(001)-oriented monoclinic copper diarsenate surface [C2/c, no. 15]
functional: r2SCAN
surface energy: 0.62 J/m2

tetragonal Co2TiGa [P4/mmm, no. 123]
functional: r2SCAN
calculated band gap: 0.00 eV

tetragonal VIr2Pt [P4/mmm, no. 123], 193Ir Mössbauer spectrum
functional: r2SCAN
isomer shift against Ir metal (Ir): 0.42 mm/s

cubic TaRuOsIn [F-43m, no. 216]
functional: r²SCAN+rVV10
magnetic moment: 0.00 μB/atom

gadolinium gallium garnet (GGG)
functional: revPBE
isotropic shear modulus: 73.6 GPa
isotropic Young's modulus: 188 GPa
isotropic Poisson's ratio: 0.277
elastic constant C11: 231 GPa
elastic constant C12: 95.7 GPa
elastic constant C13: 95.7 GPa
experimental value: shear modulus 88 GPa (garnet, single crystal, average from measured elastic constants, Brillouin scattering), Young's modulus 225 GPa (garnet, single crystal), Poisson's ratio 0.28 (garnet, single crystal), C11 285.9 GPa (garnet, single crystal, 293 K), C12 114 GPa (garnet, single crystal, 298 K)

CsCuS [Cmcm]
functional: r²SCAN+rVV10
volume: 32.6 Å³/atom

tetragonal IrCoNi2Si2 [P4mm, no. 99], at the lattice parameters of IrPdNi2Si2
functional: r2SCAN
remark: doubtful: the run may have ended in a false, metastable or unconverged electronic or spin state
lowest optical phonon at the zone centre (negative if imaginary): -483.9 cm⁻¹

La9ScAl4S21 [R3]
functional: r2SCAN
magnetic moment: 0.00 μB/atom

triclinic MgAl2TeSe3 [P1, no. 1]
functional: r²SCAN+rVV10 and r²SCAN
strongest infrared line: 303 cm-1
strongest infrared line's intensity: 454 km/mol
total infrared intensity: 2305 km/mol
highest polar longitudinal frequency: 393 cm-1

Hf2Cu2In [P4/mbm]
functional: r2SCAN
nearest neighbours (Cu–Cu): 2.46 Å
nearest neighbours (Hf–Cu): 2.72 Å
nearest neighbours (Cu–In): 2.77 Å

monoclinic Ba2CuO2Se [C2/m, no. 12]
functional: r2SCAN
formation energy: -1.95 eV/atom

TaNbMo6 [P4/mmm]
functional: r2SCAN
electrons per atom (filled shells, Ta 5d): 3.9
band centre from the Fermi level (filled shells, Ta 5d): -2.45 eV
electrons per atom (filled shells, Nb 4d): 4.2
band centre from the Fermi level (filled shells, Nb 4d): -2.43 eV
electrons per atom (filled shells, Mo 4d): 5.2
band centre from the Fermi level (filled shells, Mo 4d): -2.52 eV

monoclinic Mg2HgTe3 [Cc, no. 9]
functional: HSE06+SOC
undoped conductivity over relaxation time (900 K): 6.1e-05 ×10¹⁸ per Ω m s

tetragonal HfPd6Ag [P4/mmm, no. 123], substitutional Cu on the Ag site (Cu_{Ag}), site fraction 1/4
functional: r2SCAN
substitution energy: 0.07 eV

Y4Ir4Ga [C2/m]
functional: r2SCAN
resistivity times mean free path along worst axis: 43.2 ×10⁻¹⁶ Ω m²

calcite-type aluminium orthoborate
functional: r2SCAN
magnetic moment: 0.00 μB/atom